Computed values

D03 Fe3Ga (Fm-3m) by r2SCAN meta-GGA -> cell volume (16 atoms) 194.5 Å³
trigonal Mg3Nb6O11 (No. 164) by r2SCAN meta-GGA -> unit cell volume (Z = 1) 236.6 Å³, volume per atom 11.83 Å³
GdAuGa (Imm2) by r2SCAN meta-GGA -> unit-cell volume 252.5 Å³, number of atoms in the cell 12
LaAgTe (P4/nmm) by HSE06 hybrid DFT -> unit-cell volume (6 atoms) 178.7 Å³
Ag3VF6 (C2/m) by r2SCAN+U -> unit cell volume (Z = 2) 296.4 Å³
tetragonal TiPd5Cu2 (No. 139) by GGA-PBEsol -> unit cell volume (Z = 2) 220.0 Å³, volume per atom 13.75 Å³
rhombohedral In2Al3NSb4 (No. 160) by r2SCAN meta-GGA -> conventional cell volume (hexagonal axes) 829.7 Å³, number of formula units Z 3
orthorhombic CuTaNbSb3 (No. 24) by mBEEF -> cell volume (24 atoms) 458.0 Å³